Computed values

Formula & Symmetry & Theory & Result \\
\hline
cubic Ga12 Pd1 Y4 & Im-3m & PBEsol, Reuss's bound at 300 K & Reuss lower bound on the bulk modulus at T = 300 K from GGA-PBEsol 82.3 GPa \\
orthorhombic Br2 Cd3 Se2 & Pmc21 & r2SCAN+rVV10 & total magnetic moment per atom 0.0 Bohr magnetons per atom \\
YGaI & P-3m1 & r2SCAN+rVV10 & mass per unit volume 5.52 g/cm^3; energy relative to competing phases -72 meV/atom; cohesive energy of the solid 4.17 eV per atom; electronic DOS g(E_F) 0.21 per eV per atom \\
hexagonal Na1 Nb1 Se2 & P63/mmc & a calculation of effective masses (r2SCAN on HSE06's structure, without spin-orbit coupling) & average hole effective mass 0.73 m_0; m*_DOS,e 1.98 m_0; minimum directional electron effective mass 0.40 m_0; effective electron mass m_n* in the direction of largest mass 0.75 m_0; CB to CB+1 separation ΔE at the CBM k-point 0.83 eV; hole density-of-states effective mass 0.76 m_0 \\
orthorhombic Ge1 Hg1 S4 Tl2 & Pmn21 & r²SCAN & total magnetic moment per atom 0.0 Bohr magnetons per atom \\
KSbTe2 & C2/c & r2SCAN+rVV10 & cell volume per atom 39 Å^3/atom \\
monoclinic Li1 Mn1 O7 P2 & P21 & r2SCAN+U & mass per unit volume 3.03 g/cm^3; energy relative to competing phases -8 meV/atom \\
hexagonal Ba1 La2 O4 & P63/mmc & HSE06 & calculated energy gap 4.7 eV \\
hexagonal Li2 P1 Pt1 & P63/mmc & r²SCAN & ΔH_f -0.8 eV per atom \\
hexagonal Ni2 Sb1 Te1 & P-6m2 & r2SCAN+rVV10 & mass per unit volume 8.71 g/cm^3; energy relative to competing phases 33 meV/atom; cohesive energy of the solid 4.00 eV per atom; electronic DOS g(E_F) 0.58 per eV per atom \\
PbZnS2 & P-4m2 & PBEsol & calculated energy gap 0.6 eV \\
rhombohedral Ca1 Ga1 Mg2 N3 & R3m & r²SCAN & ε(0) 16 \\